Compound; Symmetry; Functional; Result
K2Si2O5; Cc; r2SCAN+D3; "unit-cell volume 1616 Å³; number of atoms in the cell 108"
Ru2LaSb2; Fmmm; DFT (r2SCAN); unit-cell volume (20 atoms) 440.7 Å³
C20H8N2S4; P2_1; PET-OMAD-S+D3(BJ) (machine-learned potential); "unit-cell volume 768.6 Å³; number of atoms in the cell 68"
PdAs2F12; P-1; r2SCAN+rVV10; "unit-cell volume 183.8 Å³; number of formula units Z 1"
Mg6CdO7; I4/mmm; DFT (PBEsol); unit-cell volume (28 atoms) 281.5 Å³
Sc7SiS5; Cmcm; DFT (r2SCAN); "unit-cell volume 960.4 Å³; number of formula units Z 4"
Ga2InAs3; P6_3mc; GFN1-xTB (tight binding); "unit-cell volume (Z = 2) 294.1 Å³; volume per atom 24.51 Å³"
Pr2FeGe5Si; C2/m; DFT (PBE); unit-cell volume (Z = 4) 735.8 Å³
RuLuNaH6; F-43m; DFT (r2SCAN); unit-cell volume (36 atoms) 326.3 Å³
Sr3NP; Pm-3m; MACE-MPA-0 (machine-learned potential); "unit-cell volume (Z = 1) 131.0 Å³; volume per atom 26.19 Å³"
IrSn; R-3m; hybrid DFT (HSE06); "unit-cell volume (hexagonal axes) 106.3 Å³; number of atoms in the cell 6"
Cu2NaKSe2; P-3m1; DFT (PBEsol); "unit-cell volume 129.4 Å³; number of formula units Z 1; volume per atom 21.56 Å³"
Ti2ZrMoSi4; Pm; PET-OMat-S (machine-learned potential); "unit-cell volume 122.9 Å³; number of atoms in the cell 8"
SnSi4C5; Cm; GFN1-xTB (tight binding); unit-cell volume (20 atoms) 232.0 Å³
Co2VTa3; Fmm2; DFT (r2SCAN); "unit-cell volume 351.2 Å³; number of formula units Z 4; volume per atom 14.63 Å³"
CdAsP; P4322; r2SCAN+rVV10; "unit-cell volume 281.4 Å³; number of atoms in the cell 12"
CdPb4Se2Te3; R3m; r2SCAN-L; unit-cell volume (hexagonal axes, Z = 3) 943.4 Å³
AuScCa2S6; Fm-3m; DFT (r2SCAN); "unit-cell volume 906.6 Å³; number of atoms in the cell 40"
GaAlAg2S2Te2; P1; BEEF-vdW; "unit-cell volume 215.7 Å³; number of formula units Z 1"
Mn2NbSb3; P6_3/mcm; DFT (r2SCAN); "unit-cell volume 266.5 Å³; number of formula units Z 2"
Bi2Ge3O9; P6_3/m; vdW-DF-cx; "unit-cell volume 416.1 Å³; number of atoms in the cell 28; volume per atom 14.86 Å³"
Cr2O5; P1; r2SCAN+U; unit-cell volume (Z = 2) 231.6 Å³
Al2Ti; Fm-3m; EAM (force field); "unit-cell volume (12 atoms) 255.1 Å³; volume per atom 21.26 Å³"
ZnPd4Sc2Ca; R-3m; DFT (r2SCAN); "unit-cell volume (hexagonal axes) 430.8 Å³; number of formula units Z 3"
BiPd4SrAs2; P4/mmm; DFT (r2SCAN); unit-cell volume (Z = 1) 163.6 Å³
Pd2BaP2; I4/mmm; DFT (PBEsol); unit-cell volume (10 atoms) 201.2 Å³
CuH; Fm-3m; DFT (r2SCAN); "unit-cell volume 57.56 Å³; number of atoms in the cell 8"
titanite-type CaSi2O5; -; DFT (r2SCAN); unit-cell volume (Z = 4) 321.3 Å³
Ca2BN2F; Pnma; PET-MAD-S 1.6 (machine-learned potential); unit-cell volume (Z = 4) 333.0 Å³
Sn2InTe2Br; P2_1/m; r2SCAN+rVV10; "unit-cell volume 377.9 Å³; number of atoms in the cell 12"
V3SnN3; R-3c; DFT (r2SCAN); "unit-cell volume (hexagonal axes) 478.0 Å³; number of atoms in the cell 42"
Al9Nb2W; Fmmm; DFT (r2SCAN); "unit-cell volume (Z = 4) 740.6 Å³; volume per atom 15.43 Å³"